Simulation summary

1. SrGaBi (Pnma, orthorhombic): r²SCAN density of electronic states g(E) within roughly 0.4 eV on either side of the Fermi level 0.172 states/eV per atom
2. TiMo3C2N2 (P3m1), neutral Ti-on-Mo antisite (site 1 of 3), 32-atom cell: GGA-PBEsol density of electronic states g(E) within roughly 0.4 eV on either side of the Fermi level 0.461 states/eV per atom, DOS spin polarization near EF -0.87 %, cell spin magnetic moment 1.625 μ_B, highest spin magnetic moment among all atomic sites 0.221 μ_B
3. TaTiCo10 (Pmmm, orthorhombic): r2SCAN-L (remark: doubtful) density of electronic states g(E) within roughly 0.4 eV on either side of the Fermi level 0.917 states/eV per atom, DOS spin polarization near EF -52.06 %, highest spin magnetic moment among all atomic sites 1.595 μ_B
4. TiNb2C2 (C2/c, monoclinic): HISS density of electronic states g(E) within roughly 0.4 eV on either side of the Fermi level 0.374 states/eV per atom
5. YSn3 (I4/mmm, tetragonal): SCAN density of electronic states g(E) within roughly 0.4 eV on either side of the Fermi level 0.436 states/eV per atom
6. K2AgVCl6 (P-3m1, trigonal), neutral vacant chlorine site (Va_Cl), supercell of 30 atoms: r²SCAN (remark: doubtful: the cells may be in different spin or electronic states, so their differences needn't come from the stated change) density of electronic states g(E) within roughly 0.4 eV on either side of the Fermi level 0.177 states/eV per atom, DOS spin polarization near EF 100 %, highest spin magnetic moment among all atomic sites 2.189 μ_B
7. AsSe (C2/m, monoclinic), same cell size and shape as AuSe: optB88-vdW density of electronic states g(E) within roughly 0.4 eV on either side of the Fermi level 0.569 states/eV per atom, highest zone-center phonon frequency of the computed cell 139.7 cm-1
8. 1T-HfTe2 (P-3m1, trigonal), substitutional sulfur impurity at the tellurium site (STe), substituted fraction x = 1/18: SCAN+rVV10 density of electronic states g(E) within roughly 0.4 eV on either side of the Fermi level 0.205 states/eV per atom